Simulation summary

| crystal | symmetry | system | method | remark | result |
|---|---|---|---|---|---|
| Ti5Sn2 | C2/m | - | r2SCAN meta-GGA | - | resistivity times mean free path along worst axis 37.3 ×10⁻¹⁶ Ω m² |
| Mg3Ir | P63cm | - | r2SCAN meta-GGA | - | states at Fermi level with spin-orbit coupling 0.36 per eV per atom; cohesive energy with spin-orbit coupling 3.21 eV/atom |
| M'-LuTaO4 | - | - | r2SCAN meta-GGA | - | formation energy -3.52 eV per atom |
| LaYAg2As4 | P4mm | - | r2SCAN meta-GGA | - | mean Bader basin volume (La) 21.4 Å³; mean Bader basin volume (Y) 15.5 Å³; mean Bader basin volume (Ag) 18.1 Å³; mean Bader basin volume (As) 24.9 Å³ |
| MoSi2C3 | P63mc | - | DFT (PBEsol) | - | lowest optical phonon at the zone centre (negative if imaginary) 74.49 cm⁻¹ |
| PdNi2Al | P4/mmm | -1.5% uniaxial strain parallel to [001] | HSE06 hybrid DFT | - | density of states within about 0.2 eV of the Fermi level 0.235 states/eV per atom; spin polarisation near the Fermi level 3.61 %; largest spin moment on one atom 0.763 μB; energy relative to the unstrained cell 1.505 meV/atom; uniaxial stress, positive in tension -2.584 GPa |
| Ir4P4Te3S | R3 | -1.5% biaxial strain in the (0001) plane | r2SCAN meta-GGA | - | lowest optical phonon at the zone centre (negative if imaginary) 113.2 cm⁻¹ |
| CaTi2Rh3 | P4/mmm | - | r2SCAN meta-GGA | metallic, and in good metals electrons carry most of the heat | bulk over shear modulus 2.48; longitudinal sound speed 5.21 km/s; transverse sound speed 2.67 km/s; mean sound speed 2.99 km/s; Debye temperature 349 K; minimum lattice thermal conductivity 0.90 W/(m K) |